At the r2SCAN and r2SCAN+rVV10 level, CaAg2SiSe4 (I222) shows a highest polar longitudinal frequency of 425 cm-1.
At the r2SCAN+U level, GdCrRuO6 (Cc) shows an energy above hull of 30 meV/atom and a density of 6.17 g/cm³.
According to r2SCAN, Ca2PbUO6 (R3) has a formation energy of -2.92 eV per atom.
According to r2SCAN + SOC, stannite-type Cu2HgSnS4 (remark: The undoped crystal's own electrons and holes change the coefficient by 10 μV/K or more up to 10¹⁹ per cm³ at 300 K, up to 10²⁰ at 600 K and up to 10²⁰ at 900 K, and the second set's often at heavier doping and lower temperature too. Those values, of which some even have their sign reversed, hang on the gap, and on giving electrons and holes the same relaxation time. r2SCAN usually makes a gap too narrow. HSE06 gives these bands a gap of 0.70 eV) has a undoped Seebeck coefficient (a, 300 K) of -60 μV/K, a undoped Seebeck coefficient (a, 600 K) of -43 μV/K, a undoped Seebeck coefficient (a, 900 K) of -37 μV/K, a undoped Seebeck coefficient (c, 300 K) of -75 μV/K, a undoped Seebeck coefficient (c, 600 K) of -63 μV/K and a undoped Seebeck coefficient (c, 900 K) of -61 μV/K.